## interface between Re and 3C-SiC(110)
r²SCAN results
interface energy: 2.65 J/m²

## interface between CoSn$_{2}$ and GaAs(001)
r²SCAN results
interface energy: 0.65 J/m²